formula; method; remark; result
a-(Al2O3)0.488(MgO)0.272(B2O3)0.112(TiO2)0.128; r2SCAN+rVV10; "a learned potential made the glass; this method failed its lab check; its conductivities tend to be low"; "kAF (T = 100 K) 0.527 W/mK; kAF (T = 150 K) 0.812 W/mK; kAF (T = 200 K) 1.02 W/mK; kAF (T = 250 K) 1.18 W/mK; kAF (T = 400 K) 1.43 W/mK; kAF (T = 500 K) 1.51 W/mK"
a-(ZnO)0.726(In2O3)0.185(Ga2O3)0.089; r2SCAN+rVV10; "a learned potential made the glass; this method failed its lab check; its conductivities tend to be low"; "kAF (T = 100 K) 0.466 W/mK; kAF (T = 150 K) 0.596 W/mK; kAF (T = 200 K) 0.682 W/mK; kAF (T = 250 K) 0.740 W/mK; kAF (T = 400 K) 0.826 W/mK; kAF (T = 500 K) 0.851 W/mK"
a-In14Ga8Te73Se5; r2SCAN+rVV10; "a learned potential made the glass; this method failed its lab check; its conductivities tend to be low"; kAF (T = 600 K) 0.137 W/mK
amorphous Ge30Sb15Se37Te18; r2SCAN+rVV10; "a learned potential made the glass; this method failed its lab check; its conductivities tend to be low"; "kAF (T = 100 K) 0.148 W/mK; kAF (T = 150 K) 0.156 W/mK; kAF (T = 200 K) 0.160 W/mK; kAF (T = 250 K) 0.161 W/mK; kAF (T = 400 K) 0.163 W/mK; kAF (T = 500 K) 0.163 W/mK"
amorphous C48Si39N13 at 2.506 g/cm³; r2SCAN+rVV10; "a learned potential made the glass; this method failed its lab check; its conductivities tend to be low"; "kAF (T = 100 K) 0.482 W/mK; kAF (T = 150 K) 0.753 W/mK; kAF (T = 200 K) 0.943 W/mK; kAF (T = 250 K) 1.07 W/mK; kAF (T = 400 K) 1.27 W/mK; kAF (T = 500 K) 1.32 W/mK"
a-Al0.6Hf0.28Si0.12O1.035N0.443; r2SCAN+rVV10; "a learned potential made the glass; this method failed its lab check; its conductivities tend to be low"; kAF (T = 600 K) 1.17 W/mK
a-Ge9As24Sb21Se46; r2SCAN+rVV10; "a learned potential made the glass; this method failed its lab check; its conductivities tend to be low"; kAF (T = 600 K) 0.147 W/mK
a-(HfO2)0.865(TiO2)0.094(Ta2O5)0.042; r2SCAN+rVV10; "a learned potential made the glass; this method failed its lab check; its conductivities tend to be low"; "kAF (T = 100 K) 0.409 W/mK; kAF (T = 150 K) 0.565 W/mK; kAF (T = 200 K) 0.686 W/mK; kAF (T = 250 K) 0.777 W/mK; kAF (T = 400 K) 0.927 W/mK; kAF (T = 500 K) 0.975 W/mK"